Simulation summary

According to HSE06+D3, orthorhombic Sn2Hf2Se5S (Pmn21, no. 31) has a magnetic moment of 0.00 μB/formula unit.